When Sc3C2Cl (space group P-3m1) (temperature: 600, doping: 21) is calculated with a constant relaxation time in r2SCAN with spin-orbit coupling, the Seebeck coefficient with 10²¹ electrons per cm³ at 600 K from the bands alone is -85 μV/K and the Seebeck coefficient with 10²¹ holes per cm³ at 600 K from the bands alone is 202 μV/K.